DFT results

1. hexagonal Mg2InB2 (magnesium indium boride) (P6_3/mmc): r2SCAN unit cell volume 144.5 Å³, number of formula units Z 2, volume per atom 14.45 Å³
2. tetragonal Li3BiS4 (lithium bismuth sulfide) (I-42m): r²SCAN+SOC unit cell volume (Z = 2) 358.8 Å³, volume per atom 22.43 Å³
3. gamma-AlTi (P4/mmm): HSE06 volume of the unit cell (Z = 1) 31.91 Å³, volume per atom 15.95 Å³
4. cubic Eu2CrH6 (europium chromium hydride) (Fm-3m): r2SCAN unit cell volume 404.3 Å³, number of formula units Z 4
5. tetragonal intermetallic Pd3Cu2 (I4/mmm): EAM (force field) unit cell volume 137.3 Å³, number of formula units Z 2
6. hexagonal Pd3PtSb4 (palladium platinum antimonide) (P6_3/mmc): r2SCAN cell volume (Z = 2) 331.2 Å³
7. orthorhombic MnSHBr (Pmn2_1): r²SCAN+rVV10 conventional cell volume (8 atoms) 148.3 Å³
8. CaTi4O9 (P4/m): r2SCAN cell volume 153.3 Å³, number of atoms in the cell 14, volume per atom 10.95 Å³
9. trigonal intermetallic HgIn (P-3m1): r²SCAN+rVV10 conventional cell volume 151.7 Å³, number of atoms in the cell 6
10. orthorhombic BiSrO2I (Cmcm): PBEsol unit cell volume (Z = 4) 449.7 Å³
11. tetragonal LaIn14As (lanthanum indium arsenide) (P4/mmm): r²SCAN+rVV10 unit-cell volume 1258 Å³, number of formula units Z 3, volume per atom 26.20 Å³
12. monoclinic BiFeO3 (bismuth iron oxide) (Cc): r²SCAN+U conventional cell volume (20 atoms) 271.6 Å³